crystal & space group & theory & result \\
\hline
orthorhombic Pd2GaAs & #31 & DFT (r2SCAN) & unit-cell volume 129.6 Å³; number of atoms in the cell 8; volume per atom 16.20 Å³ \\
hexagonal Ti4InN2S & #187 & vdW-DF-cx & cell volume 104.2 Å³; number of formula units Z 1; volume per atom 13.03 Å³ \\
rhombohedral magnesium aluminum oxide & #160 & DFT (r2SCAN) & cell volume (hexagonal axes) 1591 Å³; number of formula units Z 24; volume per atom 9.470 Å³ \\
rhombohedral bismuth antimonide & #160 & PET-MAD-S 1.6 (machine-learned potential) & cell volume (hexagonal axes) 206.1 Å³; number of formula units Z 3 \\